Sr2CaONF (#44)
functional: r²SCAN
net magnetic moment μ: 0.00 μB per atom

HfV2Ga4 (#139)
functional: r²SCAN
net magnetic moment μ: 0.00 μB per atom

Sc4PtCo2Ga (#166)
functional: HSE
net magnetic moment μ: 0.26 μB per atom

Zn2CoCl6 (C2/c)
functional: r2SCAN+U+rVV10
net magnetic moment μ: 0.00 μB per atom

ZnRu2O4 (#227)
functional: r²SCAN
net magnetic moment μ: 0.29 μB per atom

YAG (Y3Al5O12)
functional: SCAN
net magnetic moment μ: 0.00 μB per atom

KEuGeS4 (#4)
functional: rev-vdW-DF2
net magnetic moment μ: 0.87 μB per atom

V3AlB4 (Pmmm)
functional: r²SCAN
net magnetic moment μ: 0.14 μB per atom

Cr4ZnAlC2 (#187)
functional: r²SCAN
net magnetic moment μ: 0.00 μB per atom

ScCoGe (P-62m)
functional: r²SCAN
remark: the magnetic order is undecided
net magnetic moment μ: 0.00 μB per atom

CaCuGe2 (#63)
functional: r²SCAN
net magnetic moment μ: 0.00 μB per atom

CrPt3 (Pm-3m), on the lattice of CrAu3
functional: rMGGAC
net magnetic moment μ: 0.85 μB per atom
observed: unstrained CrPt3 (Cu3Au type, Pm-3m): saturation moment per atom = 0.545 μB (0 K, ordered state)

HfZr2Ge2 (#127)
functional: r2SCAN+rVV10
net magnetic moment μ: 0.00 μB per atom

SrCa2Y (#123)
functional: r²SCAN
net magnetic moment μ: 0.17 μB per atom

TlUO3 (Pm-3m)
functional: r2SCAN+U
net magnetic moment μ: 0.00 μB per atom

TiTaN (#156)
functional: r²SCAN
net magnetic moment μ: 0.00 μB per atom